First-principles data

r2SCAN meta-GGA gives orthorhombic Ir<sub>2</sub>RhZr<sub>3</sub> (Immm) a Rh-site V<sub>zz</sub> of -11.0 ×10²¹ V/m² and an asymmetry parameter η of the Rh EFG tensor of 0.07.